1. Sc2Sn2O7 (space group C2/m): rigid-ion Morse (force field) cell volume V (Z = 2) 315.5 Å³, volume per atom 14.34 Å³
2. orthorhombic Ba2SrHf2TiO9 (space group Cmmm): DFT-r2SCAN cell volume V (30 atoms) 409.7 Å³
3. hexagonal Co2SSe (space group P-6m2): DFT-PBE cell volume V 54.21 Å³, number of formula units Z 1
4. GaCl (space group C2/m): rVV10 cell volume V 218.8 Å³, number of formula units Z 4, volume per atom 27.35 Å³
5. tetragonal Y2Ni2O5 (space group P4_2/m): LDA+U cell volume V (Z = 2) 193.4 Å³
6. HfMoSe2Te2 (space group P3m1): rVV10 cell volume V (Z = 1) 156.1 Å³
7. Si2(CN2)N2 (space group P42/m): DFT-r2SCAN cell volume V 257.0 Å³, number of formula units Z 2, volume per atom 18.36 Å³
8. tetragonal Pt2CoAl3 (space group P4/mmm): WC cell volume V (Z = 1) 80.52 Å³
9. BaAuZn2 (space group R-3m): HISS+SOC cell volume V (hexagonal axes, Z = 3) 306.5 Å³, volume per atom 25.54 Å³
10. orthorhombic Cu2GeS3 (copper germanium sulfide) (space group Fdd2): DFT-PBEsol cell volume V 1739 Å³, number of formula units Z 16, volume per atom 18.11 Å³
11. tetragonal GaAs (gallium(III) arsenide) (space group P4_2/mnm): GFN1-xTB (tight binding) cell volume V 203.0 Å³, number of atoms in the cell 8, volume per atom 25.38 Å³
12. hexagonal HfMnB4 (space group P6/mmm): DFT-r2SCAN cell volume V (12 atoms) 106.6 Å³, volume per atom 8.880 Å³